Calculated properties

Cs2HgIn2Br6 [P-1] / r2SCAN+rVV10 / energy above the hull (EAH) 79 meV per atom / crystal binding energy relative to isolated atoms 2.73 eV per atom / ρ 4.80 g cm⁻³ / formation energy with SOC -1.218 eV per atom